{"formula": "LaNb2Os2", "sg": "I4/mmm", "xc": "r2SCAN+rVV10", "net spin moment [μ_B/atom]": 0.0}
{"formula": "La3CoAlS7", "sg": "P6_3", "xc": "r2SCAN", "net spin moment [μ_B/atom]": 0.0}
{"formula": "CaAlSn5", "sg": "P-3m1", "xc": "r2SCAN", "net spin moment [μ_B/atom]": 0.0}
{"formula": "Ba4Y2Cu5FeO14", "sg": "Cmmm", "xc": "r2SCAN", "net spin moment [μ_B/atom]": 0.0}
{"formula": "Fe6IrGe", "sg": "R-3m", "xc": "r2SCAN", "net spin moment [μ_B/atom]": 2.2}
{"formula": "Heusler MnCo2Sn", "xc": "LDA", "net spin moment [μ_B/atom]": 1.3, "experiment": "saturation moment per atom 1.27 μB"}
{"formula": "CuZn2F6", "sg": "P42/mnm", "xc": "r2SCAN", "net spin moment [μ_B/atom]": 0.0}
{"formula": "Ba2HfNbTe6", "sg": "P21/m", "xc": "r2SCAN", "remark": "the magnetic order is undecided", "net spin moment [μ_B/atom]": 0.1}
{"formula": "CaOs2Al10", "sg": "Cmcm", "xc": "r2SCAN", "net spin moment [μ_B/atom]": 0.0}
{"formula": "MnFe3Al4", "sg": "P4/mmm", "xc": "r2SCAN", "net spin moment [μ_B/atom]": 0.1}
{"formula": "orthorhombic perovskite barium plumbate", "xc": "r2SCAN", "net spin moment [μ_B/atom]": 0.0}
{"formula": "Co2Ta9S6", "sg": "P-62m", "xc": "r2SCAN", "net spin moment [μ_B/atom]": 0.0}
{"formula": "diyttrium carbide electride", "xc": "PBE0", "net spin moment [μ_B/atom]": 0.0}
{"formula": "VHO", "sg": "F-43m", "xc": "r2SCAN", "net spin moment [μ_B/atom]": 0.7}
{"formula": "CrUMoO6", "sg": "P-31c", "xc": "r2SCAN+U", "net spin moment [μ_B/atom]": 0.7}
{"formula": "Ba2Y2CuPtO8", "sg": "Pnma", "xc": "r2SCAN+U", "net spin moment [μ_B/atom]": 0.0}
{"formula": "Cr2Ge3O9", "sg": "C2/c", "xc": "r2SCAN", "net spin moment [μ_B/atom]": 0.0}
{"formula": "Li2CaSi", "sg": "Fm-3m", "xc": "r2SCAN", "net spin moment [μ_B/atom]": 0.0}
{"formula": "ScCoAs", "sg": "P21/m", "xc": "r2SCAN", "net spin moment [μ_B/atom]": 0.3}
{"formula": "calcium acetylide", "sg": "I4/mmm", "xc": "r2SCAN", "net spin moment [μ_B/atom]": 0.0}
{"formula": "NaBa3RhO6", "sg": "R-3c", "xc": "r2SCAN", "net spin moment [μ_B/atom]": 0.2}
{"formula": "AgScSe2", "sg": "R3m", "xc": "r2SCAN", "net spin moment [μ_B/atom]": 0.0}
{"formula": "NiVAsO6", "sg": "P-31c", "xc": "r2SCAN+U", "net spin moment [μ_B/atom]": 0.0}
{"formula": "Tl6Si2O7", "sg": "P-3", "xc": "r2SCAN", "net spin moment [μ_B/atom]": 0.0}
{"formula": "chromium monoxide", "sg": "P4_2/mmc", "case": "-1.6% (001) biaxial strain", "xc": "SCAN0", "net spin moment [μ_B/atom]": 0.0}
{"formula": "Fe2BiSbO8", "sg": "Immm", "case": "uniaxially strained by +2.4% along [100]", "xc": "LDA", "net spin moment [μ_B/atom]": 0.0}
{"formula": "Na3TiV2Te6", "sg": "C2/m", "xc": "r2SCAN+rVV10", "net spin moment [μ_B/atom]": 0.4}
{"formula": "Fe", "sg": "Fm-3m", "case": "+1% uniaxial strain along [111]", "xc": "WC", "remark": "doubtful: differences from other cells or methods may come from unequal k-meshes, smearings or other settings", "net spin moment [μ_B/atom]": 0.4, "experiment": "unstrained Fe (Im-3m): saturation moment per atom 2.219 μB (0 K)"}
{"formula": "VWF6", "sg": "R-3", "xc": "r2SCAN+U", "net spin moment [μ_B/atom]": 0.6}
{"formula": "Pd7Cu", "sg": "Fm-3m", "xc": "r2SCAN", "net spin moment [μ_B/atom]": 0.2}
{"formula": "Fe6Ni3SiGe2", "sg": "Imm2", "xc": "HSE06", "net spin moment [μ_B/atom]": 1.5}
{"formula": "Sc3SbSe2", "sg": "C2/c", "xc": "PBEsol", "net spin moment [μ_B/atom]": 0.0}